According to r2SCAN+D3(BJ), H substituting for O (H_O) in tetragonal Ba2ZrSnO6 [I4/mmm] (1 in 18) has a substitution energy of 6.0 eV.